{"compound": "HfIrPt(210)", "space_group": "Pnma", "method": "DFT-r2SCAN", "workfunction [eV]": 4.6}
{"compound": "NbPS(001)", "space_group": "Immm", "system": "thickness t = 6.0 Å", "method": "DFT-PBE", "workfunction [eV]": 5.1}
{"compound": "LaDyRu₂Si₂(001)", "space_group": "P4/nmm", "method": "DFT-r2SCAN", "workfunction [eV]": 2.3}
{"compound": "Ti₃MoN₂(100)", "space_group": "Imm2", "system": "thickness t = 6.3 Å", "method": "DFT-PBEsol", "workfunction [eV]": 3.5}
{"compound": "CrGeTe₂(101̄0)", "space_group": "P3̄m1", "system": "thickness t = 14.4 Å", "method": "DFT-PBE", "workfunction [eV]": 4.3}
{"compound": "FeI₂", "system": "freestanding sheet", "method": "RPBE", "workfunction [eV]": 4.8}
{"compound": "NiSi₂(111)", "space_group": "Fm3̄m", "system": "thickness t = 6.2 Å", "expt.": "NiSi2 (Fm-3m): work function = 5.03 eV", "method": "DFT-PBE", "workfunction [eV]": 4.4}
{"compound": "trigonal PtBi₂(101̄0)", "space_group": "P31m", "system": "thickness t = 17.3 Å", "method": "r2SCAN+SOC", "workfunction [eV]": 4.2}
{"compound": "Nb2CS2", "system": "N substituting for C in a sheet, 25% N", "method": "DFT-PBEsol", "workfunction [eV]": 5.6}
{"compound": "B2 RhZn(110)", "method": "DFT-r2SCAN", "workfunction [eV]": 4.8}
{"compound": "ordered Zr₀.₅Ti₀.₅N(112̄0)", "space_group": "P6̄m2", "system": "thickness t = 6.1 Å", "method": "vdW-DF-cx", "workfunction [eV]": 3.0}
{"compound": "HfSTe", "space_group": "P3m1", "system": "sheet, 3 layers", "method": "rSCAN", "remark": "doubtful", "workfunction [eV]": 4.7}
{"compound": "PtPdSi₂(100)", "space_group": "Pmn2₁", "system": "thickness t = 7.1 Å", "method": "DFT-PBEsol", "workfunction [eV]": 4.9}
{"compound": "ordered PbTe₀.₅S₀.₅(112̄0)", "space_group": "R3̄m", "system": "thickness t = 6.5 Å", "method": "DFT-PBE", "workfunction [eV]": 4.3}
{"compound": "RePt₂(103)", "space_group": "I4/mmm", "method": "DFT-PBE", "workfunction [eV]": 5.3}
{"compound": "HfPtSi(010)", "space_group": "Pnma", "system": "thickness t = 5.8 Å", "method": "DFT-PBE", "workfunction [eV]": 4.6}